Compound  Space group  Method  Result
HfSiO4  I41/amd  r2SCAN+D3(BJ)  conventional cell volume 257.1 Å³; number of formula units Z 4; volume per atom 10.71 Å³
In3P2As  P3m1  DFT (LDA)  conventional cell volume (6 atoms) 153.4 Å³; volume per atom 25.57 Å³
CsBr2Cl  P4/nmm, tetragonal  r2SCAN+rVV10  conventional cell volume (Z = 2) 346.8 Å³; volume per atom 43.35 Å³
TlHg2CdF8  Pmmm, orthorhombic  DFT-r2SCAN  conventional cell volume 170.9 Å³; number of formula units Z 1; volume per atom 14.24 Å³